When tetragonal AlNi2SbZr2 (I-42d, #122) is calculated with r2SCAN, the field gradient Vzz (Sb) is 2.78 ×10²¹ V/m², the field gradient's asymmetry (Sb) is 0.00, the quadrupole coupling size (Sb) is 36.5 MHz and the highest NQR line (Sb) is 11.0 MHz.
When tetragonal Cu2MoO12Sr4W (P4/m, #83) is calculated with r²SCAN+U, the field gradient Vzz (Sr) is -3.53 ×10²¹ V/m², the field gradient's asymmetry (Sr) is 0.05, the quadrupole coupling size (Sr) is 26.0 MHz, the highest NQR line (Sr) is 4.34 MHz, the field gradient Vzz (W) is -5.06 ×10²¹ V/m² and the field gradient's asymmetry (W) is 0.14.
We ran r2SCAN on B11 TiAg (P4/nmm) and found that its field gradient Vzz (Ti) is -0.06 ×10²¹ V/m², its field gradient's asymmetry (Ti) is 0.00, its quadrupole coupling size (Ti) is 0.382 MHz, its highest NQR line (Ti) is 0.082 MHz, its field gradient Vzz (Ag) is -1.09 ×10²¹ V/m² and its field gradient's asymmetry (Ag) is 0.00.
When monoclinic Ag2Ca5N2 (C2/m, #12) is calculated with r²SCAN+rVV10, the field gradient Vzz (Ag) is -3.91 ×10²¹ V/m², the field gradient's asymmetry (Ag) is 0.19, the field gradient Vzz (N) is -0.68 ×10²¹ V/m², the field gradient's asymmetry (N) is 0.32, the quadrupole coupling size (N) is 0.337 MHz and the highest NQR line (N) is 0.280 MHz.
We ran r2SCAN on trigonal C2HfSn2Ti3 (P3m1, #156) and found that its field gradient Vzz (Hf) is 12.5 ×10²¹ V/m², its field gradient's asymmetry (Hf) is 0.00, its quadrupole coupling size (Hf) is 1016 MHz and its highest NQR line (Hf) is 218 MHz.
When orthorhombic BaCu2Ge (Pmmn, #59) is calculated with r2SCAN, the field gradient Vzz (Ba) is -9.17 ×10²¹ V/m², the field gradient's asymmetry (Ba) is 0.29, the quadrupole coupling size (Ba) is 52.3 MHz, the highest NQR line (Ba) is 26.5 MHz, the field gradient Vzz (Cu) is 8.02 ×10²¹ V/m² and the field gradient's asymmetry (Cu) is 0.12.
We ran r²SCAN+rVV10 on monoclinic bismuth diselenide (BiSe2) (C2/m, #12) and found that its field gradient Vzz (Bi) is 7.24 ×10²¹ V/m², its field gradient's asymmetry (Bi) is 0.33, its quadrupole coupling size (Bi) is 73.8 MHz and its highest NQR line (Bi) is 12.2 MHz.
We ran r2SCAN on V2PdPt5 (Pbam) and found that its field gradient Vzz (V) is -0.33 ×10²¹ V/m², its quadrupole coupling size (V) is 0.414 MHz, its highest NQR line (V) is 0.086 MHz, its field gradient Vzz (Pd) is -3.05 ×10²¹ V/m² and its field gradient's asymmetry (Pd) is 0.17.
When trigonal AgCl6CsMo (P312, #149) is calculated with r²SCAN+U+rVV10, the field gradient Vzz (Mo) is 13.9 ×10²¹ V/m², the field gradient's asymmetry (Mo) is 0.00, the quadrupole coupling size (Mo) is 7.40 MHz, the highest NQR line (Mo) is 2.22 MHz, the field gradient Vzz (Cl) is 10.9 ×10²¹ V/m² and the field gradient's asymmetry (Cl) is 0.67.
When trigonal F9Li2PuRb3 (P-3m1, #164) is calculated with r²SCAN+U, the field gradient Vzz (Li) is 0.143 ×10²¹ V/m², the field gradient's asymmetry (Li) is 0.00, the quadrupole coupling size (Li) is 0.138 MHz and the highest NQR line (Li) is 0.069 MHz.
When orthorhombic B3NTi3 (Cmcm, #63) is calculated with r2SCAN, the field gradient Vzz (N) is -2.45 ×10²¹ V/m², the field gradient's asymmetry (N) is 0.25, the quadrupole coupling size (N) is 1.21 MHz and the highest NQR line (N) is 0.986 MHz.
We ran r2SCAN on orthorhombic AlCaGe2Sr2 (Ibam, #72) and found that its field gradient Vzz (Sr) is -5.81 ×10²¹ V/m², its field gradient's asymmetry (Sr) is 0.20, its quadrupole coupling size (Sr) is 42.9 MHz, its highest NQR line (Sr) is 7.12 MHz, its field gradient Vzz (Ca) is 1.94 ×10²¹ V/m² and its field gradient's asymmetry (Ca) is 0.71.